crystal, space group, case, method, surface electron affinity [eV]
Ag2Cr2GeS6, C2/m, "(010) surface, top layer AgCr, then 2 S, from the bulk band edges", DFT-HSE06, 4.19
Li2O4SiZn, P2_1/c, "(010) surface, top layer LiZnO2, then SiO, from the bulk band edges", DFT-HSE06, 1.77